r2SCAN meta-GGA gives Sr4RhPd (space group C2/c) an energy above the ground-state hull of 13 meV per atom, an E_coh of 3.11 eV atom⁻¹, a density of states at the Fermi energy of 0.43 per eV per atom, a bare electronic specific heat coefficient γ of 6.12 mJ/(mol K²) and a mass density of 4.67 g/cc. PBEsol+DMFT predicts that LaMoAl4 (space group Pmma) has a Sommerfeld coefficient of 8.670 mJ/(mol K²). r2SCAN meta-GGA gives Ta3Co5B2 (space group P4/mbm) an isochoric molar heat capacity at 50 K of 40 J/(mol K), an isochoric molar heat capacity at 100 K of 115 J/(mol K), an isochoric molar heat capacity at 200 K of 187 J/(mol K), an isochoric molar heat capacity at 298 K of 215 J/(mol K), an isochoric molar heat capacity at 600 K of 240 J/(mol K) and an isochoric molar heat capacity at 1000 K of 246 J/(mol K). r2SCAN meta-GGA predicts that Ir5B4 (space group P63/mmc) has an energy above the ground-state hull of 46 meV per atom, an E_coh of 6.92 eV atom⁻¹, a density of states at the Fermi energy of 0.34 per eV per atom, a bare electronic specific heat coefficient γ of 7.20 mJ/(mol K²), a mass density of 16.68 g/cc and a formation energy E_f calculated with spin–orbit coupling (SOC) of -0.186 eV atom⁻¹. r2SCAN meta-GGA predicts that MnFeRhGa (space group P-4m2) has an energy above the ground-state hull of 104 meV per atom, an E_coh of 4.36 eV atom⁻¹, a density of states at the Fermi energy of 0.55 per eV per atom, a bare electronic specific heat coefficient γ of 5.24 mJ/(mol K²) and a mass density of 8.87 g/cc. PBEsol+DMFT predicts that Zr2PdGe (space group P4/mmm) has a Sommerfeld coefficient of 8.016 mJ/(mol K²). PBEsol+DMFT predicts that Pr2Ni2ON3 (space group Fmmm) has a Sommerfeld coefficient of 11.976 mJ/(mol K²). PET-OMAD-S (machine-learned potential) predicts that Cs2KAlH6 (space group Fm-3m) has a lowest zone-center optical phonon frequency (negative if imaginary) of 62.54 cm-1, a direction-averaged CLTE at room temperature of 20.99 ×10⁻⁶ K⁻¹, a mean Gruneisen parameter ⟨γ⟩ (300 K) of 0.927, a molar heat capacity at constant pressure and 300 K of 151.8 J/(mol K) and a S at 298.15 K of 206.6 J/(mol K). r2SCAN meta-GGA gives Ag6Au5In (space group Immm) an energy above the ground-state hull of 12 meV per atom, an E_coh of 3.16 eV atom⁻¹, a density of states at the Fermi energy of 0.26 per eV per atom, a bare electronic specific heat coefficient γ of 7.4 mJ/(mol K²), a mass density of 13.66 g/cc and a formation energy E_f calculated with spin–orbit coupling (SOC) of -0.092 eV atom⁻¹. r²SCAN+rVV10, quasi-harmonic to first order, at constant pressure, with the electrons' part, if any predicts that CuAlTeSe (space group Cc) has a C_p(300 K) from r2SCAN of 93.6 J/(mol K). r2SCAN meta-GGA predicts that Nb4CuC2S (space group P-6m2) has an energy above the ground-state hull of 94 meV per atom, an E_coh of 6.58 eV atom⁻¹, a density of states at the Fermi energy of 0.27 per eV per atom, a bare electronic specific heat coefficient γ of 5.04 mJ/(mol K²) and a mass density of 7.40 g/cc. r²SCAN+rVV10 predicts that VOI2Br (space group C2/m) has an energy above the ground-state hull of 126 meV per atom, an E_coh of 3.53 eV atom⁻¹, a density of states at the Fermi energy of 0.34 per eV per atom, a bare electronic specific heat coefficient γ of 4.00 mJ/(mol K²), a mass density of 5.01 g/cc and a formation energy E_f calculated with spin–orbit coupling (SOC) of -1.098 eV atom⁻¹.